WC gives MgGaSbS in R3m (remark: doubtful: it includes the strain energy of another functional's geometry) a formation energy from the elements of -0.68 eV/atom.
HSE06 gives Na3TmBr6 in C2, no. 5 (remark: 4f levels left out) a calculated lowest direct bandgap of 5.86 eV.
r2SCAN+rVV10 predicts that C12H12BrNO5 in P21 has an average Bader volume per C atom of 9.3 Å3, an average Bader volume per H atom of 5.8 Å3, an average Bader volume per O atom of 15.9 Å3, an average Bader volume per N atom of 7.2 Å3 and an average Bader volume per Br atom of 36.8 Å3.
r²SCAN gives LaAgSn in P63/mmc, no. 194 an average QTAIM charge of La of 1.54 e, an average QTAIM charge of Ag of -0.63 e and an average QTAIM charge of Sn of -0.91 e.
r2SCAN with HSE06 band edges gives a missing magnesium atom (VMg) in trirutile MgTa2O6 (growth conditions giving the lowest defect formation energy) an E_form (E_F at midgap) of 1.12 eV.
HSE06 predicts that interstitial Al in CuAlBr4 in P-42c has a (+/3+) charge transition level above the VBM of 0.63 eV, a (+/3+) charge transition level below the CBM of 3.35 eV, a (0/+) charge transition level above the VBM of 2.67 eV, a (0/+) charge transition level below the CBM of 1.31 eV, a (-/0) charge transition level above the VBM of 3.21 eV and a (-/0) charge transition level below the CBM of 0.78 eV.
r²SCAN predicts that Ca3Y3ScS8 in R-3m, no. 166 has a density of electronic states at ε_F of 0.26 per eV per atom.
optB88-vdW gives AuCu2Li in I-4m2 (+2.4% biaxial strain in the (110) plane) a volume of 14.0 A^3/atom.
r2SCAN + spin-orbit coupling gives Fe6GaSi in P4/mmm a total spin magnetisation (μ₀M_spin) of 1.81 T.
r²SCAN gives TiTa2C3 in Immm, no. 71 an average Bader volume per Ti atom of 7.9 Å3, an average Bader volume per Ta atom of 10.6 Å3 and an average Bader volume per C atom of 11.9 Å3.
r²SCAN predicts that Ca3AlO in Pm-3m, no. 221 has a μ_Al of 0.20 μB.
r²SCAN gives Cr3PdP4 in Pm, no. 6 (remark: metallic, and in good metals electrons carry most of the heat) a bulk-to-shear modulus ratio of 1.38, a longitudinal elastic wave velocity (v_l) of 5.81 km/s, a speed of sound (transverse waves) of 3.52 km/s, a mean sound velocity v_m of 3.89 km/s, a Debye temperature θ_D of 481 K and a minimal lattice thermal conductivity (k_min) of 1.2 W/mK.
rVV10 gives Ge substituting for Ga (site 2 of 4) in In4Ga4SeTe7 in Pm (1 in 8) (remark: doubtful: the moment doesn't fit the electron count, so bands are partly filled on this k-mesh) a total magnetic moment per cell of 0.555 μB and a highest spin moment of any atom of 0.066 μB.
GW (G₀W₀@r2SCAN) predicts that TlPF6 in R-3, no. 148 (start: r²SCAN) has a calculated electronic band gap of 10.05 eV.
r²SCAN predicts that Gd7YO12 in I212121, no. 24 has a mean force-constant self-term for Gd of 233 N/m, a mean force-constant self-term for Y of 238 N/m and a mean force-constant self-term for O of 150 N/m.
r2SCAN+rVV10 gives C6H6NO8PrS in P-1, no. 2 an electron effective mass at 5° from the c axis of 2.6 m_0 and an electron effective mass at 21° from [1−10] of 25 m_0.
r²SCAN gives MnPdZn2 in Fm-3m, no. 225 a real part of the dielectric function at 633 nm of -9.3 and an ε″(633 nm) of 9.4.
r²SCAN gives a configurationally random alloy of Zr0.25Sc0.75Ir3B4 in P63/m, no. 176 an enthalpy of mixing of -3.5 meV per atom, an Ω (regular solution model) of -0.149 eV per shared site, a mass density of 12.99 g/cm3 and a volume expansion relative to Vegard's rule of 0.0 %.
r2SCAN+rVV10 gives K3Ag2PbCl9 in P-3m1, no. 164 an absorption cross section per unit volume of a small sphere in water from 400 to 700 nm of 11 μm²/μm³ and an absorption cross section per unit volume of a small sphere in water from 700 to 1350 nm of 26 μm²/μm³.
a learned potential gives amorphous GeAsTe (atomic ratio Ge:As:Te = 12:36:52) a ρ of 5.196 g/cm3, a number density of 30.667 atoms/nm³ and an average coordination of 2.695.
r2SCAN+rVV10 with HSE06 band edges predicts that a scandium monoselenide (100) [Fm-3m]/cesium dichloroiodide (11-20) [R-3m] stack (remark: this method failed a lab check: a barrier's change between two metals on one substrate) has a φ_Bn of 0.819 eV and a φ_Bp of 2.39 eV.
r²SCAN gives ScNiC2 in P4/nmm, no. 129 a Sc 3d electron count per atom (filled states) of 1.8, a barycentre of the filled part of the Sc 3d band referenced to the Fermi energy of -3.44 eV, a Ni 3d electron count per atom (filled states) of 8.8, a barycentre of the filled part of the Ni 3d band referenced to the Fermi energy of -2.52 eV, a C 2p electron count per atom (filled states) of 3.3 and a barycentre of the filled part of the C 2p band referenced to the Fermi energy of -5.39 eV.
r²SCAN predicts that WNi5Ir4 in P-1, no. 2 has a calculated band gap including spin-orbit coupling of 0.00 eV.
r2SCAN+rVV10 gives amorphous Si:H (93 at.% Si and 7 at.% H, ρ = 2.303 g/cm³) (remark: a learned potential made the glass) a pressure of 1.5 GPa.
When YNbO4 (C2/c) is measured, the optical gap is 4.3 eV (luminescence excitation spectrum). HSE06 predicts that tetragonal YNbO4 has a calculated electronic band gap of 5.58 eV.
r2SCAN+rVV10 and r2SCAN predicts that In2S3 in Cc has an electron Fröhlich coupling constant of 0.823, a binding energy of the electron polaron of 23 meV, an electron polaron effective mass of 0.25 m_0, a hole Fröhlich parameter α_h of 1.76, a hole polaron binding energy of 52 meV and a mean longitudinal optical phonon energy of 28 meV.
r2SCAN+U predicts that K3AgNi2F9 in C2/m, no. 12 has an electric field gradient V_zz at Ag of -19.2 ×10²¹ V/m², an Ag quadrupolar asymmetry parameter η_Q of 0.05, an electric field gradient V_zz at Ni of -1.62 ×10²¹ V/m², a Ni quadrupolar asymmetry parameter η_Q of 0.02, a magnitude of C_Q(Ni) of 6.34 MHz and a highest ν_NQR(Ni) of 3.17 MHz.
r²SCAN gives Ba3Cu9Zn2 in Immm, no. 71 a ρλ along the worst axis of 41.8 ×10⁻¹⁶ Ω m².
r²SCAN predicts that Mo8Ru in I4/mmm has a K_0 of 277 GPa.
r²SCAN predicts that Ag4Zn in Immm, no. 71 has an average imaginary part of the interband relative permittivity (800–2500 nm) of 6.6.
r2SCAN+rVV10 predicts that Au3NbTe4 in P-43m has an elastic modulus c11 of 61.2 GPa, an elastic modulus c12 of 19.7 GPa and an elastic modulus c44 of 17.2 GPa.
r²SCAN gives BaAu4Ge12 in Im-3 a L* (CIELAB colour) of 83, an a* value of 0.00, a CIELAB b* of 1 and a CIELAB chroma C* of 1.